With r²SCAN, we obtain for Sc6Mn2Sb in Immm a density of states at the Fermi energy of 0.61 per eV per atom.
Calculations on GdTbCl₆ in C2 with r²SCAN+rVV10 (remark: 4f levels left out) yield a calculated direct gap Eg^dir of 4.25 eV.
Calculations on Si at the As position (site 1 of 3) in CaPtAs in I4₁md (x_Si = 16.7%) with LDA yield a density of electronic states g(E) within roughly 0.4 eV on either side of the Fermi level of 0.431 states/eV per atom.
With PBEsol, we obtain for Zn3CdHg2S6 in P1 an average volume per atom of 21.9 A^3/atom.
With r²SCAN+U, we obtain for Fe3O(TeO3)3Cl in P21/c a convex hull distance ΔE_hull of 1 meV atom⁻¹, a density ρ of 5.03 g/cm³ and a heat of formation with spin-orbit effects included of -1.372 eV atom⁻¹.
With r²SCAN with spin–orbit coupling, we obtain for Ta₃B₂ in P4/mbm (remark: The undoped crystal's own electrons and holes change the coefficient by 10 μV/K or more up to 10²¹ per cm³ at 300 K, up to 10²¹ at 600 K and up to 10²¹ at 900 K, and the second set's often at heavier doping and lower temperature too. Those values hang on the overlap, and on giving electrons and holes the same relaxation time. r2SCAN can close a real gap) an a-axis Seebeck coefficient αa (undoped, T = 300 K) of 3 uV/K, an a-axis Seebeck coefficient αa (undoped, T = 600 K) of 7 uV/K, an a-axis Seebeck coefficient αa (undoped, T = 900 K) of 11 uV/K, an intrinsic Seebeck coefficient along the c axis at 300 K of 6 uV/K, an intrinsic Seebeck coefficient along the c axis at 600 K of 14 uV/K and an intrinsic Seebeck coefficient along the c axis at 900 K of 19 uV/K.
With vdW-DF-cx, we obtain for LaHgSbS in R3̄m (-3.6% (0001) biaxial strain) (remark: doubtful: the gap is so narrow that the bands may be crossed or inverted) a calculated minimum vertical band gap of 0.100 eV.
With r²SCAN with spin–orbit coupling, we obtain for holes in the valence band of BaTl₂ in P6₃/mmc (remark: The undoped crystal's own electrons and holes change the coefficient by 10 μV/K or more up to 10²⁰ per cm³ at 300 K, up to 10²⁰ at 600 K and up to 10²¹ at 900 K, and the second set's often at heavier doping and lower temperature too. Those values, of which some even have their sign reversed, hang on the overlap, and on giving electrons and holes the same relaxation time. r2SCAN can close a real gap. HSE06 gives these bands no gap) a largest ratio of power factor to scattering time at 300 K of 1.4 ×10¹⁰ W/(m K² s), a largest ratio of power factor to scattering time at 600 K of 3.4 ×10¹⁰ W/(m K² s) and a largest ratio of power factor to scattering time at 900 K of 4.3 ×10¹⁰ W/(m K² s).